Compound	Symmetry	Case	Theory	Remark	Result
AlGa₂Rh₃	No. 123	lattice fixed to that of Co₃Ga₂Al	PBEsol	without LO-TO splitting	ω_max(Γ) 453 cm^-1
C19H15N3OS	P21	-	r2SCAN+rVV10	-	V_zz at the O nucleus -17.3 ×10²¹ V/m²; O quadrupolar asymmetry parameter η_Q 0.16; O quadrupolar coupling magnitude 10.7 MHz; highest NQR transition frequency for O 3.20 MHz; V_zz at the S nucleus -21.8 ×10²¹ V/m²; S quadrupolar asymmetry parameter η_Q 0.83
Ba₂N₃Nb	No. 15	temperature: 300 K	r2SCAN	-	grain-interior phonon thermal conductivity parallel to a at 100 nm grain size 1.8 W/(m·K); grain-interior phonon thermal conductivity parallel to b at 100 nm grain size 1.2 W/(m·K); lattice thermal conductivity along the c axis within a single 100 nm grain 1.4 W/(m·K)
LiN3	C2/m	-	GW (G0W0 from r2SCAN)	-	computed E_gap 7.19 eV
AgI₆Pa	No. 12	-	r2SCAN+rVV10	-	ΔE_hull 0.0 meV atom⁻¹; E_coh per atom 3.19 eV atom⁻¹; calculated density 5.74 g/cc; ΔH_f (incl. SOC) -0.854 eV atom⁻¹
rutile cobaltous fluoride	-	neutral cobalt vacancy defect, cobalt-rich environment	r2SCAN+U	-	defect formation energy 5.24 eV
WGe₂ (tungsten digermanide)	No. 139	-	HSE06 with spin–orbit coupling	-	S (undoped, τ ∝ 1/DOS, 300 K) 3 μV K⁻¹; S (undoped, τ ∝ 1/DOS, 600 K) -5 μV K⁻¹; S (undoped, τ ∝ 1/DOS, 900 K) -13 μV K⁻¹
NbW₃	No. 63	-	r2SCAN	-	bulk resistivity at room temperature 4.5 μΩ-cm
C6N4	P-43m	-	rev-vdW-DF2	-	computed E_gap 3.93 eV
CrTe₆V₂	No. 12	-	r2SCAN+rVV10	-	computed energy gap including spin-orbit interaction 0.00 eV
rhombohedral tungsten(IV) sulfide	-	2D sheet, 3L	rev-vdW-DF2	-	cleaving energy 0.40 J/m2
BBa₃O₃P	No. 194	-	r2SCAN	-	bulk elastic modulus 49 GPa